DFT results

When Ag-site Sm in AgInTeS (Cc) (in the growth environment that most promotes this defect) is calculated with r2SCAN+rVV10 with HSE06 band edges (remark: further charges may be stable), the formation energy at the VBM for charge state +2 is 1.03 eV, the formation energy at the VBM for charge state +1 is 2.10 eV and the formation energy at the VBM for charge state 0 is 2.98 eV.

We ran r2SCAN with HSE06 band edges on Cu$_\text{i}$ in alpha-tellurium dioxide (in the growth that favours it most) and found that its formation energy at the VBM for charge state +3 is -2.40 eV, its formation energy at the VBM for charge state +2 is -2.17 eV, its formation energy at the VBM for charge state +1 is -0.69 eV, its formation energy at the VBM for charge state 0 is 2.55 eV and its formation energy at the VBM for charge state -1 is 5.06 eV.